Compound & Space group & Case & Theory & Remark & Result & observed \\
\hline
Th2MgRuTl & No. 11 & - & DFT-r2SCAN & - & volume 26.5 Å³ per atom & - \\
Li2CaThTe4 & No. 10 & - & r²SCAN+rVV10 & - & mean Bader basin volume (Li) 4.4 Å³; mean Bader basin volume (Ca) 14.5 Å³; mean Bader basin volume (Th) 23.7 Å³; mean Bader basin volume (Te) 48.0 Å³ & - \\
Hg3ZrO2F6 & No. 164 & - & r²SCAN+rVV10 & - & energy of formation -2.28 eV per atom & - \\
C10H16ClN & No. 4 & - & r²SCAN+rVV10 & - & energy of formation -0.18 eV per atom & - \\
SrZn2Ga2 & No. 139 & - & DFT-r2SCAN & - & absorption of a small sphere in water (400 to 700 nm) 15 μm²/μm³; absorption of a small sphere in water (700 to 1350 nm) 7.6 μm²/μm³ & - \\
Zr2Ta4C3P3 & No. 15 & - & DFT-r2SCAN & - & electrons per atom (filled shells, Zr 4d) 3.1; electrons per atom (filled shells, Ta 5d) 3.9; electrons per atom (filled shells, C 2p) 3.3; band centre from the Fermi level (filled shells, C 2p) -4.61 eV; electrons per atom (filled shells, P 3p) 3.7; band centre from the Fermi level (filled shells, P 3p) -4.13 eV & - \\
ZnFeP2O7 & No. 2 & at 300 kelvin & r²SCAN+U & - & cubic forces at classical thermal displacements percent of harmonic 13; four phonon percent of heat carrying phonons scattering 15; tunnelling percent of conductivity 19 & - \\
Ti2FePd9 & No. 123 & - & DFT-r2SCAN & - & resistivity times mean free path along worst axis 35.8 ×10⁻¹⁶ Ω m² & - \\
film of trigonal ZrS2(0001) on hexagonal ZnS(10-10) & - & - & r²SCAN+rVV10 & - & work of separation 0.311 J/m²; shortest distance across 2.56 Å; interface dipole -0.519 eV & - \\
a-Al0.57Si0.33Y0.1O1.665 & - & - & r²SCAN+rVV10 & a learned potential made the glass & harmonic heat capacity (100 K) 0.235 J/(g K); harmonic heat capacity (150 K) 0.384 J/(g K); harmonic heat capacity (200 K) 0.512 J/(g K); harmonic heat capacity (250 K) 0.618 J/(g K); harmonic heat capacity (300 K) 0.703 J/(g K); harmonic heat capacity (400 K) 0.825 J/(g K) & - \\
fcc Cu(100) deposited on orthorhombic RbO(011) & - & - & r²SCAN+rVV10 with HSE06 band edges & this method failed a lab check: a barrier's change between two metals on one substrate & electron barrier 2.67 eV; hole barrier 0.833 eV & - \\
Hf3O & No. 155 & - & DFT-r2SCAN & - & electrons per atom (filled shells, Hf 5d) 2.9; band centre from the Fermi level (filled shells, Hf 5d) -2.00 eV; electrons per atom (filled shells, O 2p) 4.8; band centre from the Fermi level (filled shells, O 2p) -7.63 eV & - \\
Sc2ZrZn & No. 123 & - & DFT-HSE06 & doubtful: it includes the strain energy of another functional's geometry & energy of formation -0.18 eV per atom & - \\
Ba2BiAlS5 & No. 36 & - & r²SCAN+rVV10 & - & mean Bader basin volume (Ba) 25.9 Å³; mean Bader basin volume (Bi) 22.4 Å³; mean Bader basin volume (Al) 5.6 Å³; mean Bader basin volume (S) 31.8 Å³ & - \\
karrooite (MgTi2O5) & Cmcm & interstitial H, in the growth that favours it most & r²SCAN with HSE06 band edges & further charges may be stable & formation energy with Fermi level at valence band top (charge +1) -2.34 eV; formation energy with Fermi level at valence band top (charge 0) 1.51 eV; formation energy with Fermi level at valence band top (charge -1) 6.31 eV & - \\
CdRhPuO6 & No. 163 & - & DFT-r2SCAN & - & electron density of states mass 16 m_e; effective density of conduction states at 300 K 1.6e+21 per cm³; distance to the next conduction band of its spin 0.03 eV; hole mass 3.0 m_e; hole density of states mass 5.3 m_e; effective density of valence states at 300 K 3.1e+20 per cm³ & - \\
CuAu2In4 & R-3m & - & DFT-HSE06 & - & lowest optical phonon at the zone centre (negative if imaginary) 47.90 cm⁻¹ & - \\
Cu3Au3Nb2Te8 & No. 160 & temperature: 600, bands: hse06, carriers: holes, doping: 19 & perturbation theory (r²SCAN) & - & electronic permittivity, as AMSET was given it 9.4 & - \\
MgAl2GeN4 & No. 121 & - & DFT-r2SCAN & - & highest polar longitudinal frequency 856 cm-1 & - \\
TlSiTe3 & No. 162 & - & vdW-DF-cx & - & density of states within about 0.2 eV of the Fermi level 0.449 states/eV per atom; shear modulus (Hill average) 13.04 GPa; Young's modulus (Hill average) 34.85 GPa; elastic constant C11 57.54 GPa; elastic constant C12 27.27 GPa; elastic constant C13 24.90 GPa & - \\
Tl4Y3NpS8 & No. 166 & - & r²SCAN+rVV10 & - & electron density of states mass 1.1 m_e; effective density of conduction states at 300 K 2.9e+19 per cm³; distance to the next conduction band of its spin 0.09 eV; hole mass 2.0 m_e; hole density of states mass 4.5 m_e; effective density of valence states at 300 K 2.4e+20 per cm³ & - \\
Mo2Se3S & No. 187 & - & r²SCAN+rVV10 & - & vibrational free energy (50 K) 42 meV/atom; vibrational free energy (100 K) 39 meV/atom; vibrational free energy (200 K) 26 meV/atom; vibrational free energy (298 K) 3 meV/atom; vibrational free energy (600 K) -109 meV/atom; vibrational free energy (1000 K) -316 meV/atom & - \\
C3H3AgN2O3S & No. 14 & - & DFT-HSE06 & - & calculated band gap 4.94 eV & - \\
film of rutile IrO2(100) on tetragonal CdSnAs2(101) & - & - & r²SCAN+rVV10 & this method failed a lab check: work of separation & work of separation 1.02 J/m² & - \\
actinium oxychloride (AcOCl) & No. 129 & at 300 kelvin & DFT-r2SCAN & - & median speed (heat carriers along the best direction) 1.7 km/s; median lifetime (heat carriers along the best direction) 9.5 ps & - \\
C5H9NOS & No. 14 & - & r²SCAN with spin–orbit coupling & - & valence spin splitting 0.00 meV; valence spin splitting coefficient α 0.00 eV Å; conduction spin splitting 0.00 meV; conduction spin splitting coefficient α 0.00 eV Å & - \\
Cu2BeSiTe4 & No. 121 & - & AMSET without the carriers' screening of phonons (r²SCAN's bands fitted to HSE06's, with spin-orbit coupling) & - & share of polar phonons in the pure crystal's scattering of holes at 600 K 89 %; ratio of the best axis's peak power factor with holes at 600 K by AMSET to the worst axis's at that doping 1.0; peak power factor with holes at 600 K by AMSET along the best axis 31.9 μW/(cm K²); conductivity with 10¹⁹ holes per cm³ at 600 K by AMSET 186 S/cm; mobility with 10¹⁹ holes per cm³ at 600 K by AMSET 116 cm²/(V s) & - \\
Sc6RhSb2 & No. 189 & - & DFT-r2SCAN & - & interband ε2 (0.5 eV) 51; interband ε2 (0.75 eV) 35; interband ε2 (1 eV) 30; interband ε2 (1.25 eV) 29; interband ε2 (1.5 eV) 19; interband ε2 (2 eV) 11 & - \\
Ba3MnTa2O9 & P-3m1 & - & r²SCAN+U & - & energy above hull 0.0 meV/atom; density 7.66 g/cm³; formation energy with spin-orbit coupling -3.255 eV/atom & density = 7.709 g/cm³ (hexagonal perovskite, ceramic, X-ray density) \\
GaCrMoO6 & No. 102 & - & r²SCAN+U & - & highest phonon frequency 824 cm-1; mean phonon frequency 397 cm-1; Debye temperature of the mean phonon frequency 761 K; widest phonon gap 31 cm-1; zero point energy 73.8 meV/atom; isochoric specific heat at 298 K 0.523 J/(g K) & - \\
SrAl3Ge3 & R-3 & - & DFT-r2SCAN & - & states at the Fermi level 0.31 per eV per atom & - \\
Ce6CoBr10 & No. 2 & - & r²SCAN+rVV10 & - & field gradient Vzz (Co) 18.0 ×10²¹ V/m²; field gradient's asymmetry (Co) 0.05; quadrupole coupling size (Co) 183 MHz; highest NQR line (Co) 39.2 MHz & - \\